r2SCAN meta-GGA predicts that La₅Ir₂In₂ (#64) has a unit-cell volume of 1066 Å³, a number of atoms in the cell of 36 and a volume per atom of 29.62 Å³.

DFT (PBEsol) predicts that GdCu5 (P6/mmm) has a unit-cell volume of 86.68 Å³ and a number of atoms in the cell of 6.

PET-OMAD-S (machine-learned potential) predicts that HfZrGe2Se8 (I-4) has a unit-cell volume of 534.4 Å³, a number of atoms in the cell of 24 and a volume per atom of 22.27 Å³.

r2SCAN+rVV10 gives Lu₂HgSe₄ (#10) a unit-cell volume (7 atoms) of 192.8 Å³.

OFR2 predicts that Sc₅Ag₄Sn (#123) has a unit-cell volume (Z = 1) of 200.4 Å³ and a volume per atom of 20.04 Å³.

DFT (PBEsol) predicts that HfZr2N3 (P-3m1) has a unit-cell volume (6 atoms) of 69.89 Å³ and a volume per atom of 11.65 Å³.

MS0 predicts that ZrGeTe (#129) has a unit-cell volume of 127.7 Å³ and a number of atoms in the cell of 6.

r2SCAN meta-GGA gives Lu₂Ni₂Zn (#71) a unit-cell volume of 172.0 Å³, a number of atoms in the cell of 10 and a volume per atom of 17.20 Å³.

r2SCAN+rVV10 gives LaYCu₂Sb₄ (#99) a unit-cell volume (8 atoms) of 189.0 Å³.

BEEF-vdW predicts that Mo₅Pt₃ (#65) has a unit-cell volume (16 atoms) of 250.2 Å³ and a volume per atom of 15.64 Å³.

r2SCAN+rVV10 gives C12H12Dy2N2O16 (P-1) a unit-cell volume (Z = 1) of 428.6 Å³.

DFT (PBEsol) gives AgCu₂SbS₄ (#121) a unit-cell volume of 324.0 Å³ and a number of formula units Z of 2.

DFT (PBEsol) gives CaOF (#12) a unit-cell volume (Z = 4) of 154.0 Å³.

r2SCAN+U gives CuCrO₄ (#63) a unit-cell volume of 278.9 Å³, a number of atoms in the cell of 24 and a volume per atom of 11.62 Å³.

r2SCAN+rVV10 gives CrSnSe₃ (#148) a unit-cell volume (hexagonal axes) of 717.9 Å³ and a number of formula units Z of 6.

PET-OMat-S (machine-learned potential) gives CoGe2 (C2/m) a unit-cell volume (Z = 4) of 177.0 Å³ and a volume per atom of 14.75 Å³.

SevenNet-l3i5 (machine-learned potential) gives Ta4Cu2Ni (Cmmm) a unit-cell volume (Z = 2) of 212.7 Å³.

PET-OMAD-S (machine-learned potential) gives BaAu5 (P6/mmm) a unit-cell volume (Z = 1) of 128.3 Å³.

BEEF-vdW predicts that Pd₃CuSn₂Sb₆ (#148) has a unit-cell volume (hexagonal axes) of 873.9 Å³, a number of atoms in the cell of 36 and a volume per atom of 24.27 Å³.

r2SCAN meta-GGA gives Hf6CrSnPb (P-6) a unit-cell volume of 190.3 Å³ and a number of atoms in the cell of 9.

r2SCAN+SOC gives W₆PtGa (#200) a unit-cell volume of 124.1 Å³, a number of formula units Z of 1 and a volume per atom of 15.52 Å³.

WC gives K₂PdBr₄ (#123) a unit-cell volume of 234.2 Å³ and a number of formula units Z of 1.

HSEsol predicts that LaOs₄Sb₁₂ (#204) has a unit-cell volume of 790.2 Å³ and a number of formula units Z of 2.

r2SCAN+rVV10 gives Na₂HfCl₆ (#19) a unit-cell volume (Z = 4) of 917.6 Å³ and a volume per atom of 25.49 Å³.

SevenNet-l3i5 (machine-learned potential) gives Re (Fm-3m) a unit-cell volume (4 atoms) of 60.48 Å³ and a volume per atom of 15.12 Å³.

r2SCAN meta-GGA gives WFe₅ (#189) a unit-cell volume of 65.52 Å³ and a number of atoms in the cell of 6.

optB86b-vdW gives Sn₂CGe (#156) a unit-cell volume of 260.1 Å³, a number of formula units Z of 3 and a volume per atom of 21.68 Å³.

r2SCAN meta-GGA predicts that NdMg₄Ga₂ (#65) has a unit-cell volume (Z = 2) of 311.5 Å³.

r2SCAN meta-GGA predicts that Si₂N₂O (#36) has a unit-cell volume of 237.3 Å³ and a number of formula units Z of 4.

vdW-DF-cx predicts that HfAu₃ (#59) has a unit-cell volume (8 atoms) of 141.0 Å³.

r2SCAN-L gives In₂Al₃AsP₄ (#160) a unit-cell volume (hexagonal axes) of 687.1 Å³ and a number of formula units Z of 3.

HSE06 hybrid DFT gives CaLaTe2 (P4/mmm) a unit-cell volume of 132.3 Å³ and a number of formula units Z of 1.